First-principles data

| formula | space group | system | method | remark | result |
|---|---|---|---|---|---|
| Zn3BeS4 | P-43m | temperature: 300 | Boltzmann equation in r2SCAN | - | average κ_L at 300 K (BTE, r2SCAN) 17.96 W/mK; lattice thermal conductivity along the least conductive direction at 300 K (r2SCAN) 18.0 W/mK; r2SCAN Boltzmann-transport lattice thermal conductivity anisotropy (highest/lowest direction) at 300 K 1.00; mean phonon Γ/ω at 300 K (r2SCAN BTE) 0.83 %; off-diagonal share of the lattice thermal conductivity at 300 K from r2SCAN Boltzmann transport 1.03 % |
| Ca2PbGe2SiO9 | P-1 | temperature: 300 | Boltzmann equation in r2SCAN | - | average κ_L at 300 K (BTE, r2SCAN) 1.65 W/mK; lattice contribution to the thermal conductivity along the least conducting axis at 300 K, calculated by solving the BTE with the r²SCAN functional 1.39 W/mK; r2SCAN Boltzmann-transport lattice thermal conductivity anisotropy (highest/lowest direction) at 300 K 1.50; mean phonon Γ/ω (r2SCAN, 300 K) 2.7 %; off-diagonal share of the lattice thermal conductivity at 300 K from r2SCAN Boltzmann transport 23.42 % |
| Nb2Sr3O7 | Cmcm | temperature: 300, grain: 20 | Boltzmann equation in r2SCAN | without scattering by electrons; metallic, and in good metals electrons carry most of the heat; the lattice part leaves out scattering by electrons, so may be too high | average κ_L at 300 K (BTE, r2SCAN) 2.20 W/mK; lattice contribution to the thermal conductivity along the least conducting axis at 300 K, calculated by solving the BTE with the r²SCAN functional 1.55 W/mK; r2SCAN Boltzmann-transport lattice thermal conductivity anisotropy (highest/lowest direction) at 300 K 1.70; r²SCAN κ_l,avg at T = 300 K and grain size d = 20 nm 1.79 W/mK |
| AlCs3O3 | P21/c | temperature: 300 | Boltzmann equation in r2SCAN | - | average κ_L at 300 K (BTE, r2SCAN) 0.51 W/mK; lattice contribution to the thermal conductivity along the least conducting axis at 300 K, calculated by solving the BTE with the r²SCAN functional 0.41 W/mK; r2SCAN Boltzmann-transport lattice thermal conductivity anisotropy (highest/lowest direction) at 300 K 1.57; mean phonon Γ/ω (r2SCAN, 300 K) 5.9 %; r2SCAN coherence fraction κ_C/(κ_P + κ_C) at 300 K 41 % |
| MgTe9 | C2 | temperature: 300 | Boltzmann equation in r2SCAN+rVV10 | - | average κ_L at 300 K (BTE, r2SCAN) 0.76 W/mK; lattice contribution to the thermal conductivity along the least conducting axis at 300 K, calculated by solving the BTE with the r²SCAN functional 0.64 W/mK; r2SCAN Boltzmann-transport lattice thermal conductivity anisotropy (highest/lowest direction) at 300 K 1.40; mean phonon Γ/ω at 300 K (r2SCAN BTE) 2.59 %; off-diagonal share of the lattice thermal conductivity at 300 K from r2SCAN Boltzmann transport 17.52 % |
| Mo3Y2O12 | C2/c | temperature: 300 | Boltzmann equation in r2SCAN | - | average κ_L at 300 K (BTE, r2SCAN) 1.31 W/mK; lattice contribution to the thermal conductivity along the least conducting axis at 300 K, calculated by solving the BTE with the r²SCAN functional 1.22 W/mK; r2SCAN Boltzmann-transport lattice thermal conductivity anisotropy (highest/lowest direction) at 300 K 1.16; mean phonon Γ/ω (r2SCAN, 300 K) 4.5 %; off-diagonal share of the lattice thermal conductivity at 300 K from r2SCAN Boltzmann transport 42.40 % |
| InCuSeS | Pmm2 | temperature: 300 | Boltzmann equation in r2SCAN | - | average κ_L at 300 K (BTE, r2SCAN) 8.14 W/mK; lattice contribution to the thermal conductivity along the least conducting axis at 300 K, calculated by solving the BTE with the r²SCAN functional 6.72 W/mK; r2SCAN Boltzmann-transport lattice thermal conductivity anisotropy (highest/lowest direction) at 300 K 1.38; mean phonon Γ/ω (r2SCAN, 300 K) 2.9 %; off-diagonal share of the lattice thermal conductivity at 300 K from r2SCAN Boltzmann transport 1.00 % |
| Sn2Ba3 | P4/mbm | temperature: 300 | Boltzmann equation in r2SCAN | without scattering by electrons or spins; metallic, and in good metals electrons carry most of the heat; the lattice part leaves out scattering by electrons, so may be too high | average κ_L at 300 K (BTE, r2SCAN) 0.90 W/mK; lattice thermal conductivity along the least conductive direction at 300 K (r2SCAN) 0.90 W/mK; r2SCAN Boltzmann-transport lattice thermal conductivity anisotropy (highest/lowest direction) at 300 K 1.00 |
| BiLa2Li3Te2O12 | I4122 | temperature: 300 | Boltzmann equation in r2SCAN | - | average κ_L at 300 K (BTE, r2SCAN) 1.17 W/mK; lattice contribution to the thermal conductivity along the least conducting axis at 300 K, calculated by solving the BTE with the r²SCAN functional 1.13 W/mK; r2SCAN Boltzmann-transport lattice thermal conductivity anisotropy (highest/lowest direction) at 300 K 1.09; mean phonon Γ/ω (r2SCAN, 300 K) 4.1 %; r2SCAN coherence fraction κ_C/(κ_P + κ_C) at 300 K 57 % |
| AlHg2AgTe4 | Pc | temperature: 300 | Boltzmann equation in r2SCAN+rVV10 | - | average κ_L at 300 K (BTE, r2SCAN) 0.38 W/mK; lattice contribution to the thermal conductivity along the least conducting axis at 300 K, calculated by solving the BTE with the r²SCAN functional 0.32 W/mK; r2SCAN Boltzmann-transport lattice thermal conductivity anisotropy (highest/lowest direction) at 300 K 1.34; mean phonon Γ/ω at 300 K (r2SCAN BTE) 7.53 %; off-diagonal share of the lattice thermal conductivity at 300 K from r2SCAN Boltzmann transport 26.26 % |
| SnZr3O8 | P1 | temperature: 300, grain: 20 | Boltzmann equation in r2SCAN | - | average κ_L at 300 K (BTE, r2SCAN) 6.55 W/mK; lattice contribution to the thermal conductivity along the least conducting axis at 300 K, calculated by solving the BTE with the r²SCAN functional 5.99 W/mK; r2SCAN Boltzmann-transport lattice thermal conductivity anisotropy (highest/lowest direction) at 300 K 1.20; mean phonon Γ/ω at 300 K (r2SCAN BTE) 1.81 %; off-diagonal share of the lattice thermal conductivity at 300 K from r2SCAN Boltzmann transport 6.33 %; r²SCAN κ_l,avg at T = 300 K and grain size d = 20 nm 3.11 W/mK |
| TaMn2Se6 | C2/m | temperature: 300 | Boltzmann equation in r2SCAN | without scattering by electrons or spins; metallic, and in good metals electrons carry most of the heat; the lattice part leaves out scattering by electrons, so may be too high | average κ_L at 300 K (BTE, r2SCAN) 1.83 W/mK; lattice contribution to the thermal conductivity along the least conducting axis at 300 K, calculated by solving the BTE with the r²SCAN functional 0.98 W/mK; r2SCAN Boltzmann-transport lattice thermal conductivity anisotropy (highest/lowest direction) at 300 K 3.21 |